compound; space group; system; method; result
monoclinic Pt2ZnAl; P2_1; (100) slab; RPBE; "DFT-RPBE adsorption energy E_ads of O 0.58 eV; RPBE adsorption energy of CO -1.08 eV; ΔE_O* − ΔE_CO* from RPBE 1.66 eV"
orthorhombic Cu2GeSe2S; Imm2; (010) slab; RPBE; "DFT-RPBE adsorption energy E_ads of O 2.13 eV; RPBE adsorption energy of OH 1.17 eV; ΔE_O* − ΔE_OH* from RPBE 0.96 eV"
α-WB; I4_1/amd; (112) slab, slab: large; RPBE; DFT-RPBE adsorption energy E_ads of O -0.61 eV